Formula & Symmetry & Case & Theory & Energy of the lowest plasmon by DMFT, for the best-conducting or the mean polarisation [eV] \\
\hline
tetragonal Ti$_2$NbO$_6$ & I4$_1$/amd, No. 141 & double counting: following, bands: r2scan, kelvin: 600, wavelength: 633 & r2SCAN+DMFT at 600 K with no U on the anions, paramagnetic & 1.76 \\